With DD-RSH-CAM, we obtain for a hydrogen interstitial in AgAlO2 (silver aluminium oxide) (Pna21) a (+1/0) donor level above the valence band of 3.82 eV and a (+1/0) donor level below the conduction band of 0.07 eV.